DFT-r2SCAN gives ReAl12 (Im-3) an energy above the ground-state hull of 0.0 meV atom⁻¹, an E_coh per atom of 4.03 eV atom⁻¹, an electronic DOS g(EF) of 0.19 per eV per atom, a bare linear specific-heat coefficient γb of 5.9 mJ/(mol K²), a volumetric mass density of 4.04 g/cm3 and a ΔHf (incl. SOC) of -0.131 eV atom⁻¹. Experimentally, ReAl12 (Im-3) has a density of 3.97 g/cm³ (X-ray).
DFT-r2SCAN gives dinickel boride (Ni2B) (P-1) an energy above the ground-state hull of 93 meV atom⁻¹, an E_coh per atom of 5.36 eV atom⁻¹, an electronic DOS g(EF) of 0.45 per eV per atom, a bare linear specific-heat coefficient γb of 3.18 mJ/(mol K²) and a volumetric mass density of 7.63 g/cm3. In the lab, Ni2B (I4/mcm) shows a density of 7.9 g/cm³ (298 K).
DFT-r2SCAN gives Sr3Ge5 (P-62m) an energy above the ground-state hull of 18 meV atom⁻¹, an E_coh per atom of 3.69 eV atom⁻¹, an electronic DOS g(EF) of 0.36 per eV per atom, a bare linear specific-heat coefficient γb of 6.72 mJ/(mol K²) and a volumetric mass density of 4.84 g/cm3.
DFT-r2SCAN gives ScVP (Pnma) an energy above the ground-state hull of 8 meV atom⁻¹, an E_coh per atom of 5.20 eV atom⁻¹, an electronic DOS g(EF) of 0.51 per eV per atom, a bare linear specific-heat coefficient γb of 3.60 mJ/(mol K²) and a volumetric mass density of 4.62 g/cm3.
DFT-r2SCAN predicts that Ca3Pd2Cu7 (R-3m) has an energy above the ground-state hull of 64 meV atom⁻¹, an E_coh per atom of 3.71 eV atom⁻¹, an electronic DOS g(EF) of 0.42 per eV per atom, a bare linear specific-heat coefficient γb of 11.8 mJ/(mol K²) and a volumetric mass density of 6.61 g/cm3.
DFT-r2SCAN predicts that YCuIn2 (I4/mmm) has an energy above the ground-state hull of 20 meV atom⁻¹, an E_coh per atom of 3.65 eV atom⁻¹, an electronic DOS g(EF) of 0.28 per eV per atom, a bare linear specific-heat coefficient γb of 2.60 mJ/(mol K²) and a volumetric mass density of 7.42 g/cm3.
DFT-r2SCAN gives Mg2Pt3Ga5 (Cmc2_1) an energy above the ground-state hull of 71 meV atom⁻¹, an E_coh per atom of 4.07 eV atom⁻¹, an electronic DOS g(EF) of 0.43 per eV per atom, a bare linear specific-heat coefficient γb of 10.1 mJ/(mol K²), a volumetric mass density of 9.64 g/cm3 and a ΔHf (incl. SOC) of -0.594 eV atom⁻¹.
r2SCAN+rVV10 gives AuAs3Te4 (I4/mmm) an energy above the ground-state hull of 99 meV atom⁻¹, an E_coh per atom of 2.81 eV atom⁻¹, an electronic DOS g(EF) of 0.43 per eV per atom, a bare linear specific-heat coefficient γb of 8.16 mJ/(mol K²), a volumetric mass density of 7.83 g/cm3 and a ΔHf (incl. SOC) of 0.078 eV atom⁻¹.
DFT-r2SCAN gives Ni3PtSi4 (P2_1/m) an energy above the ground-state hull of 6 meV atom⁻¹, an E_coh per atom of 5.32 eV atom⁻¹, an electronic DOS g(EF) of 0.27 per eV per atom, a bare linear specific-heat coefficient γb of 5.12 mJ/(mol K²), a volumetric mass density of 7.89 g/cm3 and a ΔHf (incl. SOC) of -0.522 eV atom⁻¹.
r2SCAN+rVV10 gives NbSe3 (P21/m) an energy above the ground-state hull of 0.0 meV atom⁻¹, an E_coh per atom of 4.52 eV atom⁻¹, an electronic DOS g(EF) of 0.18 per eV per atom, a bare linear specific-heat coefficient γb of 1.68 mJ/(mol K²) and a volumetric mass density of 6.26 g/cm3. Experimentally, NbSe3 (monoclinic, Pm) has a density of 6.406 g/cm³.
DFT-r2SCAN gives PtCu4Au4 (I4/mmm) an energy above the ground-state hull of 28 meV atom⁻¹, an E_coh per atom of 3.95 eV atom⁻¹, an electronic DOS g(EF) of 0.24 per eV per atom, a bare linear specific-heat coefficient γb of 5.13 mJ/(mol K²), a volumetric mass density of 15.51 g/cm3 and a ΔHf (incl. SOC) of -0.068 eV atom⁻¹.
DFT-r2SCAN gives LaNi2RuB (P4/mmm) an energy above the ground-state hull of 114 meV atom⁻¹, an E_coh per atom of 5.45 eV atom⁻¹, an electronic DOS g(EF) of 0.26 per eV per atom, a bare linear specific-heat coefficient γb of 3.10 mJ/(mol K²) and a volumetric mass density of 8.66 g/cm3.
DFT-r2SCAN gives Hf4RuZn3 (P4/mmm) an energy above the ground-state hull of 22 meV atom⁻¹, an E_coh per atom of 4.90 eV atom⁻¹, an electronic DOS g(EF) of 0.27 per eV per atom, a bare linear specific-heat coefficient γb of 5.12 mJ/(mol K²), a volumetric mass density of 12.03 g/cm3 and a ΔHf (incl. SOC) of -0.382 eV atom⁻¹.
DFT-r2SCAN predicts that CaLaGaAl (F-43m) has an energy above the ground-state hull of 119 meV atom⁻¹, an E_coh per atom of 3.53 eV atom⁻¹, an electronic DOS g(EF) of 0.64 per eV per atom, a bare linear specific-heat coefficient γb of 6.00 mJ/(mol K²) and a volumetric mass density of 4.36 g/cm3.
DFT-r2SCAN gives NbVB3 (Cmcm) an energy above the ground-state hull of 11 meV atom⁻¹, an E_coh per atom of 6.76 eV atom⁻¹, an electronic DOS g(EF) of 0.36 per eV per atom, a bare linear specific-heat coefficient γb of 4.20 mJ/(mol K²) and a volumetric mass density of 6.38 g/cm3.
DFT-r2SCAN gives PdAgAl2 (Fm-3m) an energy above the ground-state hull of 79 meV atom⁻¹, an E_coh per atom of 3.98 eV atom⁻¹, an electronic DOS g(EF) of 0.20 per eV per atom, a bare linear specific-heat coefficient γb of 1.84 mJ/(mol K²) and a volumetric mass density of 7.42 g/cm3.
DFT-r2SCAN predicts that LaSiB (P-6m2) has an energy above the ground-state hull of 101 meV atom⁻¹, an E_coh per atom of 5.56 eV atom⁻¹, an electronic DOS g(EF) of 0.20 per eV per atom, a bare linear specific-heat coefficient γb of 1.41 mJ/(mol K²) and a volumetric mass density of 5.65 g/cm3.
DFT-r2SCAN gives U2PtCu3Si4 (P-4m2) an energy above the ground-state hull of 4 meV atom⁻¹, an E_coh per atom of 5.26 eV atom⁻¹, an electronic DOS g(EF) of 0.39 per eV per atom, a bare linear specific-heat coefficient γb of 9.2 mJ/(mol K²), a volumetric mass density of 9.95 g/cm3 and a ΔHf (incl. SOC) of -0.563 eV atom⁻¹.
DFT-r2SCAN predicts that La9B3C6Br5 (Pmmn) has an energy above the ground-state hull of 0.0 meV atom⁻¹, an E_coh per atom of 5.74 eV atom⁻¹, an electronic DOS g(EF) of 0.38 per eV per atom, a bare linear specific-heat coefficient γb of 20.9 mJ/(mol K²) and a volumetric mass density of 5.65 g/cm3.
DFT-r2SCAN gives Zr6Mn7 (C2/m) an energy above the ground-state hull of 36 meV atom⁻¹, an E_coh per atom of 4.47 eV atom⁻¹, an electronic DOS g(EF) of 0.95 per eV per atom, a bare linear specific-heat coefficient γb of 29.0 mJ/(mol K²) and a volumetric mass density of 6.62 g/cm3.
DFT-r2SCAN gives Y5Co2In2 (P-1) an energy above the ground-state hull of 124 meV atom⁻¹, an E_coh per atom of 4.14 eV atom⁻¹, an electronic DOS g(EF) of 0.51 per eV per atom, a bare linear specific-heat coefficient γb of 10.89 mJ/(mol K²) and a volumetric mass density of 5.84 g/cm3.
DFT-r2SCAN gives HfFe4Ge2 (P4_2/mnm) an energy above the ground-state hull of 97 meV atom⁻¹, an E_coh per atom of 4.87 eV atom⁻¹, an electronic DOS g(EF) of 0.62 per eV per atom, a bare linear specific-heat coefficient γb of 10.22 mJ/(mol K²), a volumetric mass density of 9.30 g/cm3 and a ΔHf (incl. SOC) of -0.184 eV atom⁻¹.
DFT-r2SCAN predicts that Ca3Pt8Bi (R3m) has an energy above the ground-state hull of 35 meV atom⁻¹, an E_coh per atom of 5.30 eV atom⁻¹, an electronic DOS g(EF) of 0.53 per eV per atom, a bare linear specific-heat coefficient γb of 15.1 mJ/(mol K²), a volumetric mass density of 13.89 g/cm3 and a ΔHf (incl. SOC) of -0.757 eV atom⁻¹.
DFT-r2SCAN gives NdNiGe3 (Cmmm) an energy above the ground-state hull of 2 meV atom⁻¹, an electronic DOS g(EF) of 0.26 per eV per atom, a bare linear specific-heat coefficient γb of 3.10 mJ/(mol K²) and a volumetric mass density of 7.48 g/cm3.